Simulation summary

* Cu2CdSiTe2Se2 (#42), F_Se, in the growth that favours it most: r2SCAN+rVV10 with HSE06 band edges ΔH_f (E_F = E_VBM + E_g/2) 1.75 eV
* brownmillerite Sr2In2O5 (#46), N_O, site 4b at 0.25 0.62 0.39, in the growth that favours it most: r2SCAN with HSE06 band edges ΔH_f (E_F = E_VBM + E_g/2) 2.43 eV
* ordered Mg0.5Zn0.5Se (#26), Al_Zn, in the growth that favours it most: r2SCAN+rVV10 with HSE06 band edges ΔH_f (E_F = E_VBM + E_g/2) -0.36 eV
* Sb2Se3 (antimony(III) selenide) (#12), Sb_Se, site 4i at 0.47 0 0.71, in the growth that favours it most: r2SCAN+rVV10 with HSE06 band edges ΔH_f (E_F = E_VBM + E_g/2) 0.52 eV